Task: estimate the HLE16 result for monoclinic OSb₂Se₂ [C2/m].
Answer: direction-averaged optical dielectric constant 8.568 and n_avg (long-wavelength limit, mean over directions) 2.927